r2SCAN meta-GGA predicts that Fe₂Ni₆Ge (space group C2/m, monoclinic) has an average Bader volume of Fe of 10.2 Å³, an average Bader volume of Ni of 11.1 Å³ and an average Bader volume of Ge of 13.2 Å³.